PBE predicts that AlB2-type niobium diboride has a volume of the conventional unit cell of 28.00 Å³, a number of atoms in the cell of 3 and a volume per atom of 9.335 Å³.

r2SCAN+rVV10 gives LaSeF (P63/mmc) a unit cell volume of 300.6 Å³, a number of atoms in the cell of 12 and a volume per atom of 25.05 Å³.

AM05 predicts that the Ir-Pt-Al compound IrPt₂Al₂ (C2/m) has a unit cell volume of 149.5 Å³ and a number of atoms in the cell of 10.

rev-vdW-DF2 predicts that the tin zinc oxide SnZnO₂ (P4/nmm) has a volume of the unit cell of 136.7 Å³ and a number of formula units Z of 2.